Calculated properties

compound & functional & work of separation [J/m²] & shortest distance across [Å] & contact potential [eV] \\
\hline
I4/mmm In(101) on Pm-3m LaB6(111) & r2SCAN+rVV10 & 1.02 & 2.60 & -0.00731 \\